First-principles data

r2SCAN run on α-silver orthovanadate finished: unit cell volume = 462.4 Å³, number of atoms in the cell = 32
r2SCAN+rVV10 run on C28H32Br2CuN8O2 (P-1) finished: unit cell volume (Z = 1) = 711.0 Å³
PBEsol run on MgZn5SiO8 (Immm) finished: unit cell volume (30 atoms) = 299.4 Å³
r2SCAN run on Rb2KAsF6 (Fm-3m) finished: unit cell volume (Z = 4) = 749.6 Å³
r2SCAN run on AuCuF6 (R-3) finished: unit cell volume (hexagonal axes) = 336.6 Å³, number of atoms in the cell = 24, volume per atom = 14.02 Å³
OFR2 run on Ba3Al2Ge2 (Immm) finished: unit cell volume = 434.2 Å³, number of formula units Z = 2
r2SCAN run on Ti4N (Pm-3m) finished: unit cell volume = 71.90 Å³, number of atoms in the cell = 5, volume per atom = 14.38 Å³
optB88-vdW run on WReTe4 (P-6m2) finished: unit cell volume (6 atoms) = 165.8 Å³, volume per atom = 27.64 Å³